{"formula": "alpha-OPb", "xc": "HSE06 + spin-orbit coupling", "thermopower of the undoped material at 900 K assuming DOS-proportional scattering [μV K⁻¹]": -982}
{"formula": "BaOSb2Sr3", "sg": "I4mm", "xc": "HSE06 + spin-orbit coupling", "thermopower of the undoped material at 600 K assuming DOS-proportional scattering [μV K⁻¹]": -603, "thermopower of the undoped material at 900 K assuming DOS-proportional scattering [μV K⁻¹]": -439}
{"formula": "ordered GaSb0.75As0.25", "sg": "P-43m", "xc": "r2SCAN + spin-orbit coupling", "remark": "The undoped crystal's own electrons and holes change the coefficient by 10 μV/K or more up to 10¹⁹ per cm³ at 300 K, up to 10¹⁹ at 600 K and up to 10²⁰ at 900 K, and the second set's often at heavier doping and lower temperature too. Those values, of which some even have their sign reversed, hang on the overlap, and on giving electrons and holes the same relaxation time. r2SCAN can close a real gap. HSE06 gives these bands a gap of 0.27 eV", "thermopower of the undoped material at room temperature assuming DOS-proportional scattering [μV K⁻¹]": -82, "thermopower of the undoped material at 600 K assuming DOS-proportional scattering [μV K⁻¹]": -77, "thermopower of the undoped material at 900 K assuming DOS-proportional scattering [μV K⁻¹]": -72}
{"formula": "AsGe2Hg2P3", "sg": "C2", "xc": "r2SCAN + spin-orbit coupling", "remark": "The undoped crystal's own electrons and holes change the coefficient by 10 μV/K or more up to 10¹⁸ per cm³ at 300 K, up to 10¹⁹ at 600 K and up to 10¹⁹ at 900 K, and the second set's often at heavier doping and lower temperature too. Those values, of which some even have their sign reversed, hang on the gap, and on giving electrons and holes the same relaxation time. r2SCAN usually makes a gap too narrow. HSE06 gives these bands a gap of 0.49 eV", "thermopower of the undoped material at room temperature assuming DOS-proportional scattering [μV K⁻¹]": -155, "thermopower of the undoped material at 600 K assuming DOS-proportional scattering [μV K⁻¹]": -81, "thermopower of the undoped material at 900 K assuming DOS-proportional scattering [μV K⁻¹]": -56}
{"formula": "Ag3AsS3", "sg": "R3c", "xc": "r2SCAN + spin-orbit coupling", "thermopower of the undoped material at 900 K assuming DOS-proportional scattering [μV K⁻¹]": 537}
{"formula": "Cu2Ga2Se3Te", "sg": "C2", "xc": "r2SCAN + spin-orbit coupling", "remark": "The undoped crystal's own electrons and holes change the coefficient by 10 μV/K or more up to 10¹⁸ per cm³ at 600 K and up to 10¹⁹ at 900 K, and the second set's often at heavier doping and lower temperature too. Those values, of which some even have their sign reversed, hang on the gap, and on giving electrons and holes the same relaxation time. r2SCAN usually makes a gap too narrow. HSE06 gives these bands a gap of 1.22 eV", "thermopower of the undoped material at room temperature assuming DOS-proportional scattering [μV K⁻¹]": -860, "thermopower of the undoped material at 600 K assuming DOS-proportional scattering [μV K⁻¹]": -419, "thermopower of the undoped material at 900 K assuming DOS-proportional scattering [μV K⁻¹]": -267}
{"formula": "ordered ZrSe0.5S1.5", "sg": "Pmn21", "xc": "r2SCAN + spin-orbit coupling", "remark": "The undoped crystal's own electrons and holes change the coefficient by 10 μV/K or more up to 10¹⁸ per cm³ at 900 K, and the second set's often at heavier doping and lower temperature too. Those values hang on the gap, and on giving electrons and holes the same relaxation time. r2SCAN usually makes a gap too narrow. HSE06 gives these bands a gap of 1.45 eV", "thermopower of the undoped material at 600 K assuming DOS-proportional scattering [μV K⁻¹]": 516, "thermopower of the undoped material at 900 K assuming DOS-proportional scattering [μV K⁻¹]": 305}
{"formula": "Rh3InSnSe2", "sg": "R-3m", "xc": "r2SCAN + spin-orbit coupling", "remark": "The undoped crystal's own electrons and holes change the coefficient by 10 μV/K or more up to 10²⁰ per cm³ at 300 K, up to 10²¹ at 600 K and up to 10²¹ at 900 K, and the second set's often at heavier doping and lower temperature too. Those values, of which some even have their sign reversed, hang on the overlap, and on giving electrons and holes the same relaxation time. r2SCAN can close a real gap. HSE06 gives these bands no gap", "thermopower of the undoped material at room temperature assuming DOS-proportional scattering [μV K⁻¹]": 30, "thermopower of the undoped material at 600 K assuming DOS-proportional scattering [μV K⁻¹]": 54, "thermopower of the undoped material at 900 K assuming DOS-proportional scattering [μV K⁻¹]": 50}
{"formula": "BaCuScSe3", "sg": "Cmcm", "xc": "HSE06 + spin-orbit coupling", "thermopower of the undoped material at 900 K assuming DOS-proportional scattering [μV K⁻¹]": -140}
{"formula": "CuGaHg2S4", "sg": "I-4", "xc": "r2SCAN + spin-orbit coupling", "remark": "The undoped crystal's own electrons and holes change the coefficient by 10 μV/K or more up to 10¹⁸ per cm³ at 300 K, up to 10²⁰ at 600 K and up to 10²⁰ at 900 K, and the second set's often at heavier doping and lower temperature too. Those values, of which some even have their sign reversed, hang on the gap, and on giving electrons and holes the same relaxation time. r2SCAN usually makes a gap too narrow. HSE06 gives these bands a gap of 0.97 eV", "thermopower of the undoped material at room temperature assuming DOS-proportional scattering [μV K⁻¹]": -193, "thermopower of the undoped material at 600 K assuming DOS-proportional scattering [μV K⁻¹]": -88, "thermopower of the undoped material at 900 K assuming DOS-proportional scattering [μV K⁻¹]": -61}